Calculated properties

- KCdVCl6 in Cc: HSE06 hybrid DFT computed min. direct gap 3.05 eV
- Y/InGaAs2 (001) stack: r2SCAN meta-GGA interfacial energy γ -3.48 J/m²
- Ca3Al2Ge2 in C2/m: r2SCAN meta-GGA mean Ca Bader volume 15.5 Å³, mean Al Bader volume 25.5 Å³, mean Ge Bader volume 39.0 Å³
- LiMn2Cr3O8 in R3m: r2SCAN+U J_s 0.56 T
- CS14 in R-3m, at 4 GPa: HSE06+D3 computed direct band gap 3.327 eV
- V5W2Mo5 in C2/m: r2SCAN meta-GGA elastic stiffness C44 131 GPa, elastic stiffness C55 63.9 GPa, elastic stiffness C66 67.8 GPa, elastic stiffness C15 3.4 GPa, elastic stiffness C25 -2.4 GPa, elastic stiffness C35 2.9 GPa
- ordered Ga0.5Al0.5P(112) slab in P-4m2, outermost layer GaAlP2, subsurface GaAlP2: r2SCAN meta-GGA unoccupied surface-state position below the conduction band edge 0.40 eV, half the trace of the surface stress tensor (tensile positive) 0.6 N/m
- CsLiHfF6 in P-31c: r2SCAN meta-GGA electron DOS effective mass 0.60 m_0, effective conduction band density of states (300 K) 1.2e+19 per cm³, spacing of the two lowest CBs 0.47 eV, hole effective mass 4.4 m_0, hole DOS effective mass 3.6 m_0, effective DOS N_v (T = 300 K) 1.7e+20 per cm³
- CdBeSSe in P3m1: AK13 effective mass of electrons 0.47 m_0
- HfTaMnFe in P4mm: r2SCAN + spin-orbit coupling Ta orbital moment for magnetization along the c axis -0.006 μB, m_L(Ta) with spins along the a direction -0.008 μB
- BiSe2 (bismuth diselenide) in C2/m: r2SCAN and r2SCAN+rVV10 low-frequency dielectric constant 52.1
- ScIn2AlN4 in I-4: GGA-PBEsol minimum optical phonon frequency ω_min at the Γ point (imaginary modes negative) 137.1 cm⁻¹, average electronic part of the relative permittivity 6.571, static refractive index n(0) averaged over directions 2.563